First-principles data

## LiCs2NF6 in Fm-3m, at 3 GPa
G0W0+BSE results
binding energy of the lowest zero-momentum exciton: 2.311 eV
lowest optically allowed excitonic transition energy: 3.654 eV
n at 589 nm including e–h interaction: 1.823

## Na2BaBe2F8 in R-3m, on the lattice of Na2SrBe2F8
HSE06+BSE results
binding energy of the lowest zero-momentum exciton: 1.475 eV
lowest optically allowed excitonic transition energy: 7.944 eV
n at 589 nm including e–h interaction: 1.489

## ZnSiO3 in Amm2, on the lattice of ZnGeO3
G0W0+BSE results
binding energy of the lowest zero-momentum exciton: 0.828 eV
n at 589 nm including e–h interaction: 1.645
measured: unstrained ZnSiO3 (amorphous): refractive index = 1.65 (at 589 nm)

## MgSrS2O8 in R-3, -1.5% biaxial strain in the (0001) plane
HSE06+BSE results
binding energy of the lowest zero-momentum exciton: 1.117 eV
lowest optically allowed excitonic transition energy: 7.142 eV
n at 589 nm including e–h interaction: 1.699

## LuScTa2O8 in C2
HSE06+BSE results
remark: doubtful
binding energy of the lowest zero-momentum exciton: 0.603 eV
n at 589 nm including e–h interaction: 2.245

## CsLi2F3 in I4/mmm
HSE06+BSE results
binding energy of the lowest zero-momentum exciton: 1.441 eV
lowest optically allowed excitonic transition energy: 8.112 eV
n at 589 nm including e–h interaction: 1.611

## CrNa3H6 in C2/m, -1.5% biaxial strain in the (001) plane
HSE06+BSE results
binding energy of the lowest zero-momentum exciton: 2.688 eV
lowest optically allowed excitonic transition energy: 3.803 eV
threshold energy for strong absorption (10 per micrometer): 3.679 eV

## RbAsCl3F in P1, -4.5% biaxial strain in the (001) plane
HSE06+BSE results
binding energy of the lowest zero-momentum exciton: 1.582 eV
lowest optically allowed excitonic transition energy: 3.293 eV
n at 589 nm including e–h interaction: 1.946

## HfSc2MgO6 in R-3
G0W0+BSE results
binding energy of the lowest zero-momentum exciton: 0.911 eV
lowest optically allowed excitonic transition energy: 6.080 eV
n at 589 nm including e–h interaction: 2.027

## NbGaF8 in Amm2, on the lattice of InNbF8
G0W0+BSE results
binding energy of the lowest zero-momentum exciton: 1.559 eV
lowest optically allowed excitonic transition energy: 6.278 eV
threshold energy for strong absorption (10 per micrometer): 6.217 eV
reflectance (589 nm): 5.058 %
index of refraction n for 589 nm light: 1.580

## LuO2 in C2/m
HSE06+BSE results
remark: doubtful
binding energy of the lowest zero-momentum exciton: 1.583 eV
lowest optically allowed excitonic transition energy: 4.375 eV
n at 589 nm including e–h interaction: 2.023

## CaSrNI in P63mc
G0W0+BSE results
binding energy of the lowest zero-momentum exciton: 0.550 eV
lowest optically allowed excitonic transition energy: 3.088 eV
n at 589 nm including e–h interaction: 2.432

## Bi2Sr2O7 in C2/m
G0W0+BSE results
binding energy of the lowest zero-momentum exciton: 1.068 eV
lowest optically allowed excitonic transition energy: 2.803 eV
n at 589 nm including e–h interaction: 2.037

## ScY3O6 in R-3, at 4 GPa
HSE06+BSE results
binding energy of the lowest zero-momentum exciton: 0.714 eV
n at 589 nm including e–h interaction: 2.062

## SiSe2 in Ibam
HSE06+BSE results
binding energy of the lowest zero-momentum exciton: 0.797 eV

## NbInO4 in P2/c, +1.5% uniaxial strain along [010]
G0W0+BSE results
binding energy of the lowest zero-momentum exciton: 0.521 eV

## HfO2 in Pca21, +2.4% shear strain between [100] and [010]
HSE06+BSE results
binding energy of the lowest zero-momentum exciton: 0.585 eV
lowest optically allowed excitonic transition energy: 5.667 eV
n at 589 nm including e–h interaction: 2.254
measured: unstrained HfO2 (phase not stated): refractive index = 1.95 (infrared)

## KAgCl2 in R-3m, on the lattice of KAuCl2
HSE06+BSE results
binding energy of the lowest zero-momentum exciton: 2.442 eV
lowest optically allowed excitonic transition energy: 4.190 eV
n at 589 nm including e–h interaction: 1.710

## RbCdF2Cl in P4mm
HSE06+BSE results
binding energy of the lowest zero-momentum exciton: 0.967 eV
n at 589 nm including e–h interaction: 1.693

## NaLa2TaO6 in P21/c
HSE06+BSE results
remark: doubtful
binding energy of the lowest zero-momentum exciton: 0.977 eV
lowest optically allowed excitonic transition energy: 5.068 eV
n at 589 nm including e–h interaction: 2.125

## LaTeO3F in P-1, +1% uniaxial strain along [100], other dimensions held
HSE06+BSE results
remark: doubtful
binding energy of the lowest zero-momentum exciton: 1.267 eV
lowest optically allowed excitonic transition energy: 3.886 eV
n at 589 nm including e–h interaction: 1.902

## C6H2Cl4 in P21/c
HSE06+BSE results
binding energy of the lowest zero-momentum exciton: 1.572 eV
n at 589 nm including e–h interaction: 1.992

## Na2ClBr in P4/mmm
HSE06+BSE results
binding energy of the lowest zero-momentum exciton: 0.755 eV
lowest optically allowed excitonic transition energy: 5.067 eV
n at 589 nm including e–h interaction: 1.839

## CaGeF6 in Fm-3m
HSE06+BSE results
binding energy of the lowest zero-momentum exciton: 3.157 eV
lowest optically allowed excitonic transition energy: 6.564 eV
n at 589 nm including e–h interaction: 1.434

## CdCaC2O6 in R-3, on the lattice of CaMgC2O6
G0W0+BSE results
binding energy of the lowest zero-momentum exciton: 2.392 eV
lowest optically allowed excitonic transition energy: 6.518 eV
n at 589 nm including e–h interaction: 1.786

## C2H7NS in Cc, at 1.5 GPa
HSE06+BSE results
binding energy of the lowest zero-momentum exciton: 1.026 eV
lowest optically allowed excitonic transition energy: 4.262 eV
n at 589 nm including e–h interaction: 1.879

## C2H3P in Cmc21, on the lattice of C2H3As
HSE06+BSE results
binding energy of the lowest zero-momentum exciton: 2.807 eV
lowest optically allowed excitonic transition energy: 3.963 eV

## RaB2H6 in R3m
HSE06+BSE results
binding energy of the lowest zero-momentum exciton: 1.036 eV
lowest optically allowed excitonic transition energy: 3.974 eV
n at 589 nm including e–h interaction: 1.923